Mg6SSe2Te3 in Pm, #6, (100) in-plane biaxial strain of -1.2% by r²SCAN → maximum distance from S to its first-shell neighbors 2.520 Å, lattice strain Δd/d_0 of the (100) planes 1.222 %